DFT results

r2SCAN+rVV10 predicts that C24H20Cl2O2 [P-1] has an electron density-of-states effective mass of 3.6 m0, a NC (300 K) of 1.7e+20 per cm³, an energy distance from the lowest conduction band to the next of 0.06 eV, an effective mass of holes of 5.9 m0, a hole DOS mass mdh of 6.7 m0 and an effective density of states in the valence band at 300 K of 4.4e+20 per cm³.
DFT-r2SCAN predicts that ordered K0.5Na1.5AgAs [Pm] has an electron density-of-states effective mass of 0.31 m0, a NC (300 K) of 4.4e+18 per cm³, an energy distance from the lowest conduction band to the next of 0.42 eV, an effective mass of holes of 0.90 m0, a hole DOS mass mdh of 1.5 m0 and an effective density of states in the valence band at 300 K of 4.6e+19 per cm³.
DFT-r2SCAN gives Li2MnPoO6 [Pnn2] an electron density-of-states effective mass of 3.6 m0, a NC (300 K) of 1.7e+20 per cm³, an energy of the next same-spin conduction band above the lowest conduction band of 0.00 eV, an effective mass of holes of 8.3 m0, a hole DOS mass mdh of 12 m0 and an effective density of states in the valence band at 300 K of 1.1e+21 per cm³.
r2SCAN+rVV10 predicts that C10H11BrClNO3 [P2_1] has an electron density-of-states effective mass of 10 m0, a NC (300 K) of 8.1e+20 per cm³, an energy distance from the lowest conduction band to the next of 0.00 eV, an effective mass of holes of 13 m0, a hole DOS mass mdh of 14 m0 and an effective density of states in the valence band at 300 K of 1.3e+21 per cm³.
r2SCAN+rVV10 predicts that BiBa2Na2Sb [P-6m2] has an electron density-of-states effective mass of 0.88 m0, a NC (300 K) of 2.1e+19 per cm³, an energy distance from the lowest conduction band to the next of 1.33 eV, an effective mass of holes of 0.22 m0, a hole DOS mass mdh of 0.26 m0 and an effective density of states in the valence band at 300 K of 3.2e+18 per cm³.
DFT-r2SCAN predicts that NpLi8Se6 [R-3] has an electron density-of-states effective mass of 9.4 m0, a NC (300 K) of 7.2e+20 per cm³, an energy of the next same-spin conduction band above the lowest conduction band of 0.00 eV, an effective mass of holes of 5.9 m0, a hole DOS mass mdh of 5.7 m0 and an effective density of states in the valence band at 300 K of 3.4e+20 per cm³.
DFT-r2SCAN predicts that Rb3Ca2RhO6 [C2/m] has an electron density-of-states effective mass of 3.9 m0, a NC (300 K) of 2e+20 per cm³, an energy of the next same-spin conduction band above the lowest conduction band of 0.04 eV, a separation between Ec↑ and Ec↓ of 1.87 eV, an effective mass of holes of 8.3 m0 and a hole DOS mass mdh of 9.0 m0.
DFT-r2SCAN predicts that Al4SrRaO8 [Imm2] has an electron density-of-states effective mass of 0.39 m0, a NC (300 K) of 6.2e+18 per cm³, an energy distance from the lowest conduction band to the next of 2.56 eV, an effective mass of holes of 5.9 m0, a hole DOS mass mdh of 11 m0 and an effective density of states in the valence band at 300 K of 8.6e+20 per cm³.
r2SCAN+rVV10 gives MgNa3Rb3Br8 [R-3m] an electron density-of-states effective mass of 0.39 m0, a NC (300 K) of 6e+18 per cm³, an energy distance from the lowest conduction band to the next of 1.17 eV, an effective mass of holes of 4.5 m0, a hole DOS mass mdh of 7.6 m0 and an effective density of states in the valence band at 300 K of 5.2e+20 per cm³.
r2SCAN+rVV10 gives Sr3KBr7 [Cmcm] an electron density-of-states effective mass of 0.40 m0, a NC (300 K) of 6.4e+18 per cm³, an energy distance from the lowest conduction band to the next of 0.84 eV, an effective mass of holes of 1.4 m0, a hole DOS mass mdh of 3.9 m0 and an effective density of states in the valence band at 300 K of 1.9e+20 per cm³.
r2SCAN+rVV10 gives C6H8O6 [P2_1] an electron density-of-states effective mass of 4.9 m0, a NC (300 K) of 2.7e+20 per cm³, an energy distance from the lowest conduction band to the next of 0.12 eV, an effective mass of holes of 9.0 m0, a hole DOS mass mdh of 11 m0 and an effective density of states in the valence band at 300 K of 8.6e+20 per cm³.
r2SCAN+rVV10 predicts that Sn2SeCl2 [R-3m] has an electron density-of-states effective mass of 0.41 m0, a NC (300 K) of 6.6e+18 per cm³, an energy distance from the lowest conduction band to the next of 1.26 eV, an effective mass of holes of 0.67 m0, a hole DOS mass mdh of 0.65 m0 and an effective density of states in the valence band at 300 K of 1.3e+19 per cm³.
DFT-r2SCAN gives CaO3 [Aea2] an electron density-of-states effective mass of 1.6 m0, a NC (300 K) of 5.1e+19 per cm³, an energy distance from the lowest conduction band to the next of 0.13 eV, an effective mass of holes of 2.1 m0, a hole DOS mass mdh of 2.1 m0 and an effective density of states in the valence band at 300 K of 7.4e+19 per cm³.
DFT-r2SCAN predicts that Eu3MgTa2O9 [P-3m1] has an electron density-of-states effective mass of 0.34 m0, a NC (300 K) of 5e+18 per cm³, an energy of the next same-spin conduction band above the lowest conduction band of 0.11 eV, a separation between Ec↑ and Ec↓ of 0.18 eV, an effective mass of holes of 38 m0 and a hole DOS mass mdh of 23 m0.
r2SCAN+rVV10 gives C2H7CuNO6P2 [P2_1/c] an electron density-of-states effective mass of 22 m0, a NC (300 K) of 2.6e+21 per cm³, an energy of the next same-spin conduction band above the lowest conduction band of 0.00 eV, an effective mass of holes of 9.1 m0, a hole DOS mass mdh of 9.6 m0 and an effective density of states in the valence band at 300 K of 7.4e+20 per cm³.
r2SCAN+rVV10 predicts that KAsSeS [Cc] has an electron density-of-states effective mass of 2.3 m0, a NC (300 K) of 8.8e+19 per cm³, an energy distance from the lowest conduction band to the next of 0.83 eV, an effective mass of holes of 1.8 m0, a hole DOS mass mdh of 3.1 m0 and an effective density of states in the valence band at 300 K of 1.4e+20 per cm³.